At the r2SCAN with HSE06 band edges level, F on O's site in BaGeTeO6 (P-6c2) shows a number of unpaired electrons (q = +1) of 0.00, a number of unpaired electrons (q = 0) of 1 and a number of unpaired electrons (q = -1) of 0.00.
At the r2SCAN with HSE06 band edges level, Al on Ge's site in GeSi3O8 (P3221) (remark: further charges may be stable) shows a number of unpaired electrons (q = 0) of 1 and a number of unpaired electrons (q = -1) of 0.00.
At the r2SCAN with HSE06 band edges level, a cesium vacancy in CsSb(PO$_{4}$)$_{2}$ (P-3) (remark: further charges may be stable) shows a number of unpaired electrons (q = 0) of 1 and a number of unpaired electrons (q = -1) of 0.00.
According to r2SCAN with HSE06 band edges, Be on B's site in NaPbB5O9 (P21/c) (site 4e at 0.33 0.11 0.73) has a number of unpaired electrons (q = +1) of 0.00, a number of unpaired electrons (q = 0) of 1 and a number of unpaired electrons (q = -1) of 0.00.
At the r2SCAN+rVV10 with HSE06 band edges level, a germanium vacancy in stannite Ag$_{2}$CdGeSe$_{4}$ (I-42m) shows a number of unpaired electrons (q = +2) of 0.00 and a number of unpaired electrons (q = +1) of 1.
At the r2SCAN with HSE06 band edges level, a cobalt-on-tungsten substitution in Aurivillius-phase Bi$_{2}$W$_{2}$O$_{9}$ (Pbcn) (remark: further charges may be stable) shows a number of unpaired electrons (q = +2) of 5, a number of unpaired electrons (q = +1) of 4, a number of unpaired electrons (q = -2) of 5 and a number of unpaired electrons (q = -4) of 3.
According to r2SCAN with HSE06 band edges, antisite arsenic on the gallium sublattice in Ga$_{2}$Al$_{2}$As$_{2}$O$_{9}$ (Pbam) (remark: further charges may be stable) has a number of unpaired electrons (q = +2) of 0.00, a number of unpaired electrons (q = 0) of 0.00, a number of unpaired electrons (q = -1) of 1 and a number of unpaired electrons (q = -4) of 0.00.
According to r2SCAN+rVV10 with HSE06 band edges, a barium-on-cesium substitution in vacancy-ordered double perovskite Cs$_{2}$TeI$_{6}$ (remark: further charges may be stable) has a number of unpaired electrons (q = +1) of 0.00 and a number of unpaired electrons (q = 0) of 1.
At the r2SCAN with HSE06 band edges level, antisite vanadium on the sodium sublattice in NaVO$_{2}$F$_{2}$ (P2$_{1}$) (remark: further charges may be stable) shows a number of unpaired electrons (q = +4) of 0.00, a number of unpaired electrons (q = +3) of 1 and a number of unpaired electrons (q = +2) of 2.
At the r2SCAN with HSE06 band edges level, an arsenic-on-sulfur substitution in tetragonal PdS shows a number of unpaired electrons (q = +1) of 0.00, a number of unpaired electrons (q = 0) of 1 and a number of unpaired electrons (q = -1) of 0.00.
At the r2SCAN with HSE06 band edges level, P on In's site in InAl3P4 (P-43m) shows a number of unpaired electrons (q = +2) of 0.00, a number of unpaired electrons (q = +1) of 1, a number of unpaired electrons (q = 0) of 0.00 and a number of unpaired electrons (q = -1) of 1.
At the r2SCAN with HSE06 band edges level, a silicon vacancy in MgGa$_{2}$SiAs$_{4}$ (I-42m) (remark: further charges may be stable) shows a number of unpaired electrons (q = +2) of 0.00, a number of unpaired electrons (q = 0) of 0.00 and a number of unpaired electrons (q = -1) of 1.
At the r2SCAN with HSE06 band edges level, a boron vacancy in LuBi(BO$_{3}$)$_{2}$ (R-3) shows a number of unpaired electrons (q = +3) of 2, a number of unpaired electrons (q = +2) of 1, a number of unpaired electrons (q = +1) of 0.00, a number of unpaired electrons (q = 0) of 1, a number of unpaired electrons (q = -1) of 0.00 and a number of unpaired electrons (q = -3) of 0.00.
According to r2SCAN with HSE06 band edges, a sulfur-on-fluorine substitution in podlesnoite (BaCa$_{2}$(CO$_{3}$)$_{2}$F$_{2}$) has a number of unpaired electrons (q = +3) of 0.00, a number of unpaired electrons (q = +2) of 1, a number of unpaired electrons (q = +1) of 0.00, a number of unpaired electrons (q = 0) of 1 and a number of unpaired electrons (q = -1) of 0.00.
At the r2SCAN+rVV10 with HSE06 band edges level, a nitrogen-on-tellurium substitution in BaGaAlTe$_{4}$ (P4/nbm) (remark: further charges may be stable) shows a number of unpaired electrons (q = 0) of 1 and a number of unpaired electrons (q = -1) of 0.00.
According to r2SCAN with HSE06 band edges, antisite zirconium on the strontium sublattice in tetragonal SrZrO$_{3}$ (remark: further charges may be stable; The perfect crystal gains by a distortion that a defect or a carrier set off in another calculation, so it is probably unstable at 0 K, and these numbers are for the undistorted form) has a number of unpaired electrons (q = +2) of 0.00 and a number of unpaired electrons (q = +1) of 1.
At the r2SCAN with HSE06 band edges level, a sulfur self-interstitial in ordered MgSe$_{0.2}$S$_{0.8}$ (I4/mmm) shows a number of unpaired electrons (q = +2) of 0.00, a number of unpaired electrons (q = +1) of 1 and a number of unpaired electrons (q = 0) of 0.00.
According to r2SCAN with HSE06 band edges, F vacancy in Mg5(BO3)3F (Pnma) has a number of unpaired electrons (q = +1) of 0.00, a number of unpaired electrons (q = 0) of 1 and a number of unpaired electrons (q = -1) of 0.00.
According to r2SCAN+rVV10 with HSE06 band edges, F on S's site in WMoSe2S2 (P-6m2) has a number of unpaired electrons (q = +1) of 0.00 and a number of unpaired electrons (q = 0) of 1.
At the r2SCAN with HSE06 band edges level, a fluorine-on-oxygen substitution in normal spinel Mg$_{2}$TiO$_{4}$ shows a number of unpaired electrons (q = +1) of 0.00, a number of unpaired electrons (q = 0) of 1 and a number of unpaired electrons (q = -1) of 0.00.
At the r2SCAN+rVV10 with HSE06 band edges level, interstitial Se in Ba2SiSe4 (P21/m) shows a number of unpaired electrons (q = +2) of 0.00, a number of unpaired electrons (q = +1) of 1, a number of unpaired electrons (q = 0) of 0.00 and a number of unpaired electrons (q = -2) of 0.00.